DFT results

Formula; Symmetry; Theory; Result
Nb3Se2S4; P3m1; r²SCAN+rVV10; conventional cell volume (9 atoms) 191.5 Å³
rhombohedral BaTiO3; R3m; SevenNet-0 (machine-learned potential); "conventional cell volume (hexagonal axes) 203.1 Å³; number of atoms in the cell 15"